Calculated properties

With r2SCAN with HSE06 band edges, we obtain for a La$_\text{Sr}$ center in Ge1 Mg1 Sr1 (Pnma) (remark: further charges may be stable) an ε(+/0) − E$_{v}$ of 0.39 eV and an E$_{c}$ − ε(+/0) of 0.01 eV. Calculations on I4 Pb1 V1 (C2/m) with r2SCAN+U+rVV10 yield an in-plane effective mass of holes of 1.7 m₀, a hole density-of-states effective mass of 1.0 m₀, a valence band effective density of states N$_{v}$ at room temperature of 2.6e+19 cm⁻³, a separation of the two highest valence bands in the VBM spin channel of 0.35 eV and a ΔE to VB top of opposite spin of 0.40 eV.